hexagonal GdY [P-6m2] by WC (remark: another spin order may be lower) => net magnetic moment 7.60 μB per formula unit
V3ReS4Se4 [P-6m2] by DFT-PBE (remark: another spin order may be lower) => net magnetic moment 2.23 μB per formula unit
Ac2InTe [Fm-3m] by r2SCAN+rVV10 => net magnetic moment 0.00 μB per formula unit
zinc-blende mercury(II) telluride by HSE06+D3 => net magnetic moment 0.00 μB per formula unit
La4Au3Ge [Pmm2] by DFT (r2SCAN) (remark: the magnetic order is undecided) => net magnetic moment 0.29 μB per formula unit
HfSn2S6 [P-31m] by hybrid DFT (HSE06) => net magnetic moment 0.00 μB per formula unit
trigonal ReS3SeW [P3m1] by LAK (remark: another spin order may be lower) => net magnetic moment 1.00 μB per formula unit
cubic lanthanum iron oxide (LaFeO3) [Pm-3m] by DFT-PBE (remark: another spin order may be lower) => net magnetic moment 3.01 μB per formula unit
trigonal Br6Cu5Li [P3m1] by optB86b-vdW => net magnetic moment 0.00 μB per formula unit
monoclinic CaLiMgN3Si [C2/m] by DFT (r2SCAN) => net magnetic moment 0.00 μB per formula unit
tetragonal AsIn2N [I-42d] by r2SCAN+rVV10 => net magnetic moment 0.00 μB per formula unit
Cs4CdMn3F12 [R-3m] by DFT (r2SCAN) (remark: another spin order may be lower) => net magnetic moment 5.0 μB per formula unit
LiCoPO4 [I-42d] by r2SCAN+U => net magnetic moment 0.00 μB per formula unit
orthorhombic Ca12Cr11O48Ta [C222] by r2SCAN+U (remark: the magnetic order is undecided) => net magnetic moment 1.00 μB per formula unit
cubic Ba2CoO6W [Fm-3m] by PBE0 => net magnetic moment 3.0 μB per formula unit
monoclinic Al2Mg2Se5 [Cc] by r2SCAN+rVV10 => net magnetic moment 0.00 μB per formula unit
Hf11MoN16 [P2] by HSEsol => net magnetic moment 0.00 μB per formula unit
orthorhombic Ba2Fe3LaO7 [Fmmm] by DFT (r2SCAN) (remark: another spin order may be lower) => net magnetic moment 1.00 μB per formula unit
tetragonal Br2Cl4CsRbRu [I-4m2] by DFT-PBEsol (remark: another spin order may be lower) => net magnetic moment 2.00 μB per formula unit
tetragonal Al8Pt3Ti2 [P4/mmm] by DFT (r2SCAN) => net magnetic moment 0.00 μB per formula unit
tetragonal Co3Ni [I4/mmm] by DFT-PBEsol => net magnetic moment 5.52 μB per formula unit
ScZr5N4 [C2/m] by DFT (r2SCAN) => net magnetic moment 0.00 μB per formula unit
tetragonal BaBeCd2O4 [I-42m] by hybrid DFT (HSE06) => net magnetic moment 0.00 μB per formula unit
monoclinic europium orthophosphate (EuPO4) [P21/c] by revPBE => net magnetic moment 6.0 μB per formula unit
cubic LaO6Sc3 [Ia-3] by DFT (r2SCAN) => net magnetic moment 0.00 μB per formula unit
tetragonal LaPtSi3 [I4mm] by r2SCAN+rVV10 => net magnetic moment 0.00 μB per formula unit
orthorhombic Br5ClRb2V2 [Amm2] by BLYP+U (remark: not the ground state) => net magnetic moment 6.0 μB per formula unit
monoclinic CdMnSe2 [Cm] by DFT (LDA) => net magnetic moment 0.00 μB per formula unit
Cs11Be3Ge4F13 [R3] by DFT (r2SCAN) => net magnetic moment 0.00 μB per formula unit
monoclinic CoGe2Mn [C2/m] by DFT (r2SCAN) => net magnetic moment 0.00 μB per formula unit
Bi2CuSe3Cl [P21/m] by r2SCAN+rVV10 => net magnetic moment 0.00 μB per formula unit
monoclinic CuO4V [C2/c] by DFT (r2SCAN) => net magnetic moment 0.00 μB per formula unit